Calculated properties

Al1 Rh1 Ru1 Ti1 in #216 | r²SCAN | incompressibility: 227 GPa
Sr2InGaSe5 in Cmc21 | r2SCAN+rVV10 | incompressibility: 45 GPa
Ca6 S8 Y1 in #225 | r²SCAN | incompressibility: 52 GPa
Ru2 V3 W1 in #123 | r²SCAN | incompressibility: 262 GPa
Fe2 Ga1 Pt1 in #216 | r²SCAN | incompressibility: 184 GPa
Ba2CuO2I in P21/m | r2SCAN+rVV10 | incompressibility: 33 GPa
Mn2 V9 in #12 | r²SCAN | incompressibility: 214 GPa
Rh1 Ru1 Ti2 in #225 | r²SCAN | incompressibility: 217 GPa
TiTaCo5Pt in Pmm2 | PBEsol | incompressibility: 262 GPa
Sc6CrRu5 in Cmmm | r²SCAN | incompressibility: 135 GPa
Ba3YFe2O9 in P-3m1 | r2SCAN+U | incompressibility: 129 GPa
CuBe2B in Pnma | r²SCAN | incompressibility: 167 GPa